alpha-copper gallium oxide, temperature: 300; Boltzmann equation in r2SCAN; mean lattice thermal conductivity in r2SCAN at 300 K 30.5 W/(m K); lattice thermal conductivity in its worst direction at 300 K by the Boltzmann equation in r2SCAN 23.82 W/(m K); mean width of the phonons, as a share of their frequency, at 300 K by the Boltzmann equation in r2SCAN 1.60 %; share of the lattice thermal conductivity that is tunnelling between modes at 300 K by the Boltzmann equation in r2SCAN 0.00 %
Ba₄Nb₂O₉ [P321], temperature: 300; Boltzmann equation in r2SCAN; mean lattice thermal conductivity in r2SCAN at 300 K 1.5 W/(m K); lattice thermal conductivity in its worst direction at 300 K by the Boltzmann equation in r2SCAN 1.41 W/(m K); ratio of the best direction's lattice thermal conductivity to the worst's at 300 K by the Boltzmann equation in r2SCAN 1.12; mean width of the phonons, as a share of their frequency, at 300 K by the Boltzmann equation in r2SCAN 4.35 %; share of the lattice thermal conductivity that is tunnelling between modes at 300 K by the Boltzmann equation in r2SCAN 30.56 %